Crystal  Symmetry  Theory  Remark  Maximum local moment m_max [μB]  Spontaneous magnetization [T]  abs(P(E_F)) [%]  Energy advantage of parallel spin alignment over the best alternative arrangement [meV per magnetic atom]
RhCu2  P-3m1  r2SCAN  the magnetic order is undecided  0.29  0.00  0.00  -1